Calculated properties

1. Y5Hf3N8 in R-3m: r²SCAN net spin moment 0.00 Bohr magnetons per atom
2. ZnIn2GeO6 in R3: r²SCAN net spin moment 0.00 Bohr magnetons per atom
3. LaMg6Ga2 in P4/mmm: r²SCAN net spin moment 0.00 Bohr magnetons per atom
4. YFe2O4 in R-3m: r²SCAN net spin moment 0.00 Bohr magnetons per atom
5. Cu2MnSiTe4 in I-42m: r²SCAN net spin moment 0.00 Bohr magnetons per atom
6. Eu2VO4 in I4/mmm: r²SCAN net spin moment 0.00 Bohr magnetons per atom
7. Ni2ZrTiO6 in R3: mBJ net spin moment 0.40 Bohr magnetons per atom
8. CaY2O4 in Pnma: r²SCAN net spin moment 0.00 Bohr magnetons per atom
9. Cs3Bi3NpSe8 in R-3m: r2SCAN+rVV10 net spin moment 0.00 Bohr magnetons per atom
10. CdTe4 in P4_2/m: r2SCAN+rVV10 net spin moment 0.00 Bohr magnetons per atom
11. 1T-vanadium(IV) telluride, biaxially strained by -1.5% in the (0001) plane: DFT-LDA net spin moment 0.16 Bohr magnetons per atom
12. CdBeS2 in I-42d: r²SCAN net spin moment 0.00 Bohr magnetons per atom
13. SrCaAu2Ge2 in P-3m1: r²SCAN net spin moment 0.16 Bohr magnetons per atom
14. FeCu12In3 in P4/mmm, +1.5% uniaxial strain along [100]: GGA-PBEsol net spin moment 0.15 Bohr magnetons per atom
15. epsilon-tricobalt nitride, ferromagnetic (0001) sheets with alternating magnetization: DFT-LDA net spin moment 0.00 Bohr magnetons per atom
16. Ti4CO3 in Pm-3m: r²SCAN (remark: the magnetic order is undecided) net spin moment 0.00 Bohr magnetons per atom
17. TaV2MoO6 in R3, biaxially strained by -0.8% in the (0001) plane: GGA-PBEsol (remark: doubtful: the cells may differ in a second way, such as a distortion that only some of them made, so their differences needn't come from the stated change) net spin moment 0.31 Bohr magnetons per atom
18. Ba2InCrN4 in P-1: r²SCAN net spin moment 0.00 Bohr magnetons per atom
19. YCrFeSi2 in I-4m2: r²SCAN net spin moment 0.00 Bohr magnetons per atom
20. CsYVS4 in P2_1/m: r2SCAN+rVV10 net spin moment 0.14 Bohr magnetons per atom
21. SrCa2PuO6 in R3: r²SCAN net spin moment 0.20 Bohr magnetons per atom
22. LaCo2In2B in P4/mmm: HSE net spin moment 0.44 Bohr magnetons per atom
23. Ni3In2Bi5 in P-3m1: r2SCAN+rVV10 net spin moment 0.00 Bohr magnetons per atom
24. plutonium(IV) chloride in P2/c: r2SCAN+rVV10 net spin moment 0.80 Bohr magnetons per atom
25. ScInS3 in Cmc2_1: vdW-DF-cx net spin moment 0.00 Bohr magnetons per atom
26. V6O11F in Amm2: r²SCAN net spin moment 0.39 Bohr magnetons per atom
27. CrGePO in P4/nmm: r²SCAN net spin moment 0.00 Bohr magnetons per atom
28. K2Th2PuTe6 in C2/m: r2SCAN+rVV10 net spin moment 0.55 Bohr magnetons per atom
29. palmierite-type Ba3Nb2O8 in R-3m: r²SCAN net spin moment 0.00 Bohr magnetons per atom
30. Ba4FeCoO6 in C2/m: DFT-LDA net spin moment 0.38 Bohr magnetons per atom
31. Mn6AlGa2Si3 in Immm: GGA-PBEsol net spin moment 0.98 Bohr magnetons per atom
32. Lu3FeO6 in Cmc2_1: LAK net spin moment 0.50 Bohr magnetons per atom